At the GGA-PBEsol level, Ca₂MgNAs [P4/mmm] shows a mean atomic volume of 18.8 Å^3/atom. At the r2SCAN+rVV10 and r2SCAN level, cubic Na₃SbSe₄ shows an average longitudinal optical (LO) phonon energy of 19 meV. At the r2SCAN+rVV10 level, AuSn3Te4 [R3m] shows a ⟨V_Bader⟩(Au) of 28.3 Å3, a ⟨V_Bader⟩(Sn) of 25.3 Å3 and a ⟨V_Bader⟩(Te) of 35.9 Å3. At the r2SCAN+rVV10 level, Rb₂Te₅ [C2/m] shows a formation energy of -0.64 eV atom⁻¹. According to r2SCAN with HSE06 band edges, Ho at the Sr position in KSrCoH₆ [F4̄3m] (in equilibrium with the host's decomposition products) (remark: further charges may be stable) has a midgap formation energy of -0.13 eV. According to GGA-PBEsol, F at the O position in η-Ti₄Ni₂O (1/4 substitution) has a DOS within ~0.4 eV of E_F of 1.109 states/eV per atom, a spin polarisation of the electronic states near the Fermi level of 4.08 %, a net spin magnetization integrated over the cell of 3.252 μB and a largest local spin magnetic moment μ_spin of 0.130 μB. At the r²SCAN level, BeHgSiGeAs₄ [P2] (superlattice with 2/2 periodicity) shows a calculated energy gap of 0.70 eV. At the r²SCAN level, CeCrGe₃ [P6₃/mmc] shows an average interband contribution to Im(ε) in the 800–2500 nm range of 28. According to r2SCAN+rVV10, BaY₂S₄ [Cmcm] (at T = 600 K) has a κ_lat (a axis) of 2.1 W/m·K, a lattice thermal conductivity along the b axis of 1.4 W/m·K and a c-axis lattice thermal conductivity of 1.4 W/m·K. At the HSE level, CoNSe [C2/m] shows a calculated direct band gap of 1.39 eV. According to r2SCAN+U, BaAgFeF7 [Cc] has a Néel temperature of 61 K, a T_MF of 171 K, a Curie–Weiss temperature of -173 K, a magnon bandwidth of 24 meV, a max. magnon speed of 7.3 km s⁻¹ and a lowest spin-wave speed c_min of 4.5 km s⁻¹. According to r2SCAN+rVV10 with HSE06 band edges, the Sr₂Nb₂O₇(010)/LaTaO₄(100) heterojunction has a hole barrier from Sr₂Nb₂O₇ into LaTaO₄ of -0.66 eV and an electron barrier from LaTaO₄ into Sr₂Nb₂O₇ of -1.61 eV.